r2SCAN meta-GGA predicts that tetragonal Zr$_{4}$RhCu (I422, tetragonal) has a ΔE$_{hull}$ of 12 meV/atom, an energy of cohesion of 5.71 eV/atom, a DOS at E$_{F}$ of 1.07 per eV per atom, a γ$_{band}$ of 15.12 mJ/(mol K²) and a D$_{calc}$ of 7.61 g/cm^3. r2SCAN meta-GGA predicts that orthorhombic ScPdZn$_{2}$ (Cmcm, orthorhombic) has a ΔE$_{hull}$ of 34 meV/atom, an energy of cohesion of 3.32 eV/atom, a DOS at E$_{F}$ of 0.53 per eV per atom, a γ$_{band}$ of 5.00 mJ/(mol K²) and a D$_{calc}$ of 7.05 g/cm^3. r2SCAN meta-GGA predicts that tetragonal Y$_{5}$InAl$_{2}$ (I4/mcm, tetragonal) has a ΔE$_{hull}$ of 0.0 meV/atom, an energy of cohesion of 4.22 eV/atom, a DOS at E$_{F}$ of 0.58 per eV per atom, a γ$_{band}$ of 10.96 mJ/(mol K²) and a D$_{calc}$ of 4.56 g/cm^3. r2SCAN meta-GGA gives rhombohedral Ti$_{3}$NbFe$_{8}$ (R3m, rhombohedral) a ΔE$_{hull}$ of 5 meV/atom, an energy of cohesion of 4.98 eV/atom, a DOS at E$_{F}$ of 0.66 per eV per atom, a γ$_{band}$ of 18.6 mJ/(mol K²) and a D$_{calc}$ of 7.09 g/cm^3.